DFT results

At the r2SCAN+D4 level, L21-Ni2TiAl shows a spin moment at the Ni site of 0.00 μB.

According to r2SCANh, Heusler Ni2HfAl (space group Fm-3m) has a spin moment at the Ni site of 0.00 μB.